Q: What does LDA give for Sn2GeSe4 (C2/m)?
A: The volume of the conventional unit cell is 346.5 Å³ and the number of formula units Z is 2.

Q: What does r2SCAN+rVV10 give for Pd2NiSn (Fm-3m)?
A: The volume of the conventional unit cell (16 atoms) is 237.6 Å³.

Task: estimate the LDA result for manganese distannide (I4/mcm).
Answer: volume of the conventional unit cell (12 atoms) 216.6 Å³

Q: What does r2SCAN+U give for CuNi12O6(OH)10F4 (C2/m)?
A: The volume of the conventional unit cell is 739.6 Å³ and the number of formula units Z is 2.

Task: estimate the PET-OMat-S (machine-learned potential) result for Ga3AlNAs3 (Pmm2).
Answer: volume of the conventional unit cell (Z = 1) 158.7 Å³

Task: estimate the r2SCAN result for Mg5VO6 (P-3m1).
Answer: volume of the conventional unit cell 112.4 Å³ and number of atoms in the cell 12

Q: What does r2SCAN-L give for InPtAl5 (P4/mmm)?
A: The volume of the conventional unit cell (Z = 1) is 126.2 Å³.

Q: What does PBEsol give for scandium monotelluride (P63/mmc)?
A: The volume of the conventional unit cell (Z = 4) is 195.3 Å³.

Q: What does r2SCAN+U+rVV10 give for RbCoCl4 (C2/c)?
A: The volume of the conventional unit cell (Z = 4) is 588.0 Å³.

Task: estimate the PBEsol result for Mg4CuO5 (I4/mmm).
Answer: volume of the conventional unit cell 186.4 Å³, number of atoms in the cell 20 and volume per atom 9.319 Å³

Q: What does PBEsol give for ZnHg3Te4 (Amm2)?
A: The volume of the conventional unit cell is 524.3 Å³ and the number of formula units Z is 2.

Q: What does r2SCAN give for Ge3Sn11 (R3m)?
A: The volume of the conventional unit cell (hexagonal axes) is 1368 Å³ and the number of formula units Z is 3.

Q: What does LAK give for cadmium orthostannate (Pbam)?
A: The volume of the conventional unit cell is 184.4 Å³ and the number of atoms in the cell is 14.

Task: estimate the r2SCAN+D3(BJ)+SOC result for Ga6NP4As (R3).
Answer: volume of the conventional unit cell (hexagonal axes, Z = 3) 668.4 Å³

Q: What does r2SCAN+rVV10 give for SrIrAs (P213)?
A: The volume of the conventional unit cell (12 atoms) is 276.6 Å³.

Task: estimate the OFR2 result for HfTi3CrC5 (R3m).
Answer: volume of the conventional unit cell (hexagonal axes) 304.5 Å³, number of formula units Z 3 and volume per atom 10.15 Å³

Task: estimate the HSE06 result for La8Sb3As2S3 (C2/m).
Answer: volume of the conventional unit cell 960.8 Å³ and number of formula units Z 2

Q: What does LDA give for Bi2Te (P-3m1)?
A: The volume of the conventional unit cell (Z = 3) is 297.3 Å³.

Q: What does PBEsol give for BaSr2Sn3O9 (P4/mmm)?
A: The volume of the conventional unit cell (15 atoms) is 204.4 Å³.

Task: estimate the r2SCAN+U result for calcium scandium oxide (Fd-3m).
Answer: volume of the conventional unit cell 745.4 Å³ and number of atoms in the cell 56

Q: What does SOGGA give for Fr2MgH4 (I4/mmm)?
A: The volume of the conventional unit cell is 267.9 Å³ and the number of formula units Z is 2.

Task: estimate the r2SCAN result for K2PuNb3O12 (R-3m).
Answer: volume of the conventional unit cell (hexagonal axes) 878.6 Å³, number of atoms in the cell 54 and volume per atom 16.27 Å³

Q: What does PET-OMat-S (machine-learned potential) give for Ta3W2Co (Cmmm)?
A: The volume of the conventional unit cell (24 atoms) is 391.1 Å³.

Q: What does PET-OMat-S (machine-learned potential) give for Al3InPAs2Sb (Amm2)?
A: The volume of the conventional unit cell is 329.5 Å³, the number of formula units Z is 2 and the volume per atom is 20.59 Å³.

Q: What does r2SCAN give for SrPdGa3 (I4mm)?
A: The volume of the conventional unit cell is 204.4 Å³, the number of formula units Z is 2 and the volume per atom is 20.44 Å³.

Task: estimate the rev-vdW-DF2 result for CdCuO2 (P4/mmm).
Answer: volume of the conventional unit cell (Z = 1) 46.77 Å³ and volume per atom 11.69 Å³

Task: estimate the PBEsol result for SrLiBi (I41md).
Answer: volume of the conventional unit cell (Z = 4) 354.7 Å³

Q: What does r2SCAN give for barium metaantimonate (P-31m)?
A: The volume of the conventional unit cell is 142.5 Å³, the number of formula units Z is 1 and the volume per atom is 15.83 Å³.

Task: estimate the PBEsol result for LaFe2PN (Cmcm).
Answer: volume of the conventional unit cell (20 atoms) 261.6 Å³

Task: estimate the TM result for BaRh2P2 (I4/mmm).
Answer: volume of the conventional unit cell (Z = 2) 193.4 Å³

Task: estimate the r2SCAN+D3(BJ)-ATM result for SnTe5 (P2/m).
Answer: volume of the conventional unit cell (Z = 1) 194.0 Å³

Task: estimate the r2SCAN+rVV10 result for Cs2RbTl3Br6 (C2/m).
Answer: volume of the conventional unit cell 963.1 Å³, number of formula units Z 2 and volume per atom 40.13 Å³